formula; space group; theory; remark; result; experiment
C6H8Cl2N2Pd; P2/c; r²SCAN+rVV10; -; "energy above hull 206 meV/atom; cohesive energy 4.53 eV/atom; density 2.24 g/cm³"; -
YInSe3; P21/m; r²SCAN+rVV10; -; "energy above hull 79 meV/atom; cohesive energy 4.37 eV/atom; density 4.91 g/cm³"; -
AgAuCl6; C2/m; r²SCAN+rVV10; -; "energy above hull 54 meV/atom; cohesive energy 2.29 eV/atom; density 4.01 g/cm³; formation energy with spin-orbit coupling -0.435 eV/atom"; -
V9O21(PO4); I-4; DFT-r2SCAN; -; "energy above hull 57 meV/atom; cohesive energy 5.74 eV/atom; density 3.72 g/cm³"; -
Ni2In-type SrF2; P63/mmc; DFT-r2SCAN; -; "energy above hull 139 meV/atom; cohesive energy 5.29 eV/atom; density 4.97 g/cm³"; "SrF2 (Fm-3m): density 4.24 g/cm³ (293 K); SrF2 (fluorite, Fm-3m): cohesive energy 5.29 eV per atom"
Ca5Al2Si2N8; Pbcn; DFT-r2SCAN; -; "energy above hull 0.0 meV/atom; cohesive energy 5.26 eV/atom; density 3.21 g/cm³"; -
Li4VTe3O12; P2; DFT-r2SCAN; -; "energy above hull 71 meV/atom; cohesive energy 4.28 eV/atom; density 4.90 g/cm³; formation energy with spin-orbit coupling -1.674 eV/atom"; -
LiAgBr4; C2/c; r²SCAN+rVV10; -; "energy above hull 45 meV/atom; cohesive energy 2.47 eV/atom; density 4.54 g/cm³"; -
MnSnF4; C2; r²SCAN+U+rVV10; -; "energy above hull 37 meV/atom; density 4.60 g/cm³; formation energy with spin-orbit coupling -2.643 eV/atom"; -
ZrW2O8; Pmn2_1; DFT-r2SCAN; -; "energy above hull 46 meV/atom; cohesive energy 6.69 eV/atom; density 4.89 g/cm³; formation energy with spin-orbit coupling -2.647 eV/atom"; ZrW2O8 (P213): density 5.072 g/cm³
NaBa2Cu3S5; C2/m; DFT-r2SCAN; -; "energy above hull 34 meV/atom; cohesive energy 4.07 eV/atom; density 4.59 g/cm³"; -
TlCuTiF6; P-31c; DFT-r2SCAN; -; "energy above hull 101 meV/atom; cohesive energy 4.50 eV/atom; density 4.65 g/cm³; formation energy with spin-orbit coupling -2.704 eV/atom"; -
RbMg(CO3)F; P-62m; DFT-r2SCAN; -; "energy above hull 0.0 meV/atom; cohesive energy 5.23 eV/atom; density 3.40 g/cm³"; -
Na2Al2SnS6; C2/m; DFT-r2SCAN; -; "energy above hull 18 meV/atom; cohesive energy 3.91 eV/atom; density 3.04 g/cm³; formation energy with spin-orbit coupling -1.147 eV/atom"; -
Ca2NpO5; Cmcm; DFT-r2SCAN; -; "energy above hull 30 meV/atom; cohesive energy 6.11 eV/atom; density 5.01 g/cm³; formation energy with spin-orbit coupling -3.306 eV/atom"; -
NaEuAlH6; F-43m; DFT-r2SCAN; -; "energy above hull 10 meV/atom; cohesive energy 2.70 eV/atom; density 3.57 g/cm³"; -
ErYCu2O4; P-3m1; DFT-r2SCAN; 4f levels left out; "energy above hull 24 meV/atom; density 6.17 g/cm³"; -
SmTb2YN4; P2/m; DFT-r2SCAN; 4f levels left out; "energy above hull 7 meV/atom; density 8.38 g/cm³"; -
Sc7Cl10; C2/m; DFT-r2SCAN; -; "energy above hull 16 meV/atom; cohesive energy 4.40 eV/atom; density 2.67 g/cm³"; -
C17H12O5; P-1; r²SCAN+rVV10; -; "energy above hull 240 meV/atom; cohesive energy 5.35 eV/atom; density 1.56 g/cm³"; -
Cs3Ba2NpO6; C2/m; DFT-r2SCAN; -; "energy above hull 0.0 meV/atom; cohesive energy 4.85 eV/atom; density 6.39 g/cm³"; -
Ba2GaSbO6; Fm-3m; DFT-r2SCAN; -; "energy above hull 0.0 meV/atom; cohesive energy 5.07 eV/atom; density 7.13 g/cm³; formation energy with spin-orbit coupling -2.415 eV/atom"; -
LaPN2; C2/c; DFT-r2SCAN; -; "energy above hull 203 meV/atom; cohesive energy 5.39 eV/atom; density 4.69 g/cm³"; -
Ag3OsF8; P2; r²SCAN+rVV10; -; "energy above hull 65 meV/atom; cohesive energy 3.66 eV/atom; density 6.25 g/cm³; formation energy with spin-orbit coupling -1.560 eV/atom"; -